DFT results

Zr<sub>5</sub>Sn in Cmmm by DFT-PBEsol => cell volume (Z = 2) 261.9 Å³